DFT results

Formula & Symmetry & Method & Remark & Result \\
\hline
NbTiCN & No. 160 & DFT-LDA & - & cell volume V (hexagonal axes, Z = 3) 120.1 Å³ \\
Ru4NiPt3Al8 & I4/mmm & SevenNet-l3i5 (machine-learned potential) & - & unit-cell volume 437.4 Å³; number of formula units Z 2 \\
NiIr₂Ga₂Ge₂ (nickel iridium gallium germanide) & No. 123 & r2SCAN meta-GGA & - & cell volume 101.8 Å³; number of formula units Z 1 \\
Sn5Si3Ge2 & Cm & r2SCAN meta-GGA & - & cell volume 553.2 Å³; number of atoms in the cell 20 \\
MgGa₂As₂ (magnesium gallium arsenide) & No. 166 & r²SCAN+rVV10 & - & volume of the conventional unit cell (hexagonal axes, 15 atoms) 314.5 Å³ \\
Ca₂₇(SeO)(O₂)₂₆ & No. 107 & r2SCAN meta-GGA & - & volume of the unit cell (Z = 2) 2048 Å³ \\
LiSrAlSb₂ (lithium strontium aluminum antimonide) & No. 156 & r2SCAN meta-GGA & - & unit cell volume 140.7 Å³; number of atoms in the cell 5; volume per atom 28.13 Å³ \\
NaAgLiRhH6 & P3m1 & r²SCAN+D3(BJ)-ATM & - & cell volume (10 atoms) 111.8 Å³; volume per atom 11.18 Å³ \\
In₃Ga₃P₂Sb₂As₂ & No. 5 & DFT (PBEsol) & - & unit cell volume (Z = 2) 631.5 Å³ \\
FrK₂I₃ (francium potassium iodide) & No. 164 & r²SCAN+rVV10 & - & conventional cell volume (6 atoms) 287.9 Å³ \\
TaPtSe₄ (tantalum platinum selenide) & No. 164 & r²SCAN+D3(BJ) & - & conventional cell volume 133.5 Å³; number of atoms in the cell 6 \\
Nb₅WOs₂ intermetallic & No. 166 & r2SCAN meta-GGA & - & cell volume (hexagonal axes, 24 atoms) 397.0 Å³ \\
Y₄Zn₂Al intermetallic & No. 166 & DFT (PBEsol) & - & unit cell volume (hexagonal axes, 21 atoms) 506.1 Å³; volume per atom 24.10 Å³ \\
Ta2VIr3 & P63/mmc & r2SCAN meta-GGA & - & unit cell volume 185.8 Å³; number of formula units Z 2 \\
AgHgF₈ (silver mercury fluoride) & No. 2 & DFT (PBE) & - & conventional cell volume (20 atoms) 357.4 Å³ \\
InGa2AlO6 & R3 & DFT (PBEsol) & - & volume of the unit cell (hexagonal axes, 30 atoms) 304.7 Å³ \\
CaNi₄Zn intermetallic & No. 187 & r²SCAN+rVV10 & - & volume of the conventional unit cell (Z = 1) 82.26 Å³ \\
In & No. 205 & PET-OMAD-S (machine-learned potential) & - & unit cell volume (8 atoms) 208.7 Å³; volume per atom 26.08 Å³ \\
LiAlSi₇As₂ & No. 12 & r2SCAN meta-GGA & - & unit cell volume (44 atoms) 919.2 Å³ \\
Pd₂Cu intermetallic & No. 164 & r2SCAN meta-GGA & - & cell volume (Z = 1) 41.73 Å³ \\
Mg₁₆Sn₈Ge₈SbP₃₁ & No. 1 & r²SCANh & - & cell volume V (64 atoms) 1512 Å³; volume per atom 23.63 Å³ \\
HfWNbC₃ (hafnium tungsten niobium carbide) & No. 156 & mBEEF & - & volume of the conventional unit cell 66.30 Å³; number of formula units Z 1 \\
CsNaPo & No. 129 & r2SCAN meta-GGA & - & unit-cell volume (Z = 2) 259.7 Å³; volume per atom 43.29 Å³ \\
Sr₆SeTe₅ & No. 12 & PET-MAD-S 1.6+D3(BJ) (machine-learned potential) & - & unit cell volume 854.0 Å³; number of formula units Z 2 \\
Cu8(AsPO7)(P2O7)3 & P1 & r2SCAN meta-GGA & - & unit cell volume (Z = 1) 500.3 Å³ \\
NaHS & No. 160 & HSE06 hybrid DFT & - & unit cell volume (hexagonal axes) 155.6 Å³; number of formula units Z 3 \\
Cs₂TiIBr₄Cl & No. 107 & PET-OMAD-S+D3(BJ) (machine-learned potential) & - & volume of the conventional unit cell (Z = 2) 561.1 Å³; volume per atom 31.17 Å³ \\
body-centered cubic Ta & - & r2SCAN meta-GGA & - & unit cell volume (2 atoms) 36.10 Å³ \\
ScTaO₄ (scandium tantalum oxide) & No. 115 & DFT (PBEsol) & - & volume of the conventional unit cell 62.28 Å³; number of formula units Z 1 \\
Rb₂K₂I (rubidium potassium iodide) & No. 164 & r²SCAN+rVV10 & - & unit-cell volume 691.2 Å³; number of formula units Z 2; volume per atom 69.12 Å³ \\
C₁₄H₁₂N₂S₄ & No. 2 & rVV10 & doubtful: the cell isn't fully relaxed & cell volume V (32 atoms) 351.4 Å³ \\
Ca6As3BrCl2 & P31m & MS2 & - & volume of the conventional unit cell (12 atoms) 369.3 Å³ \\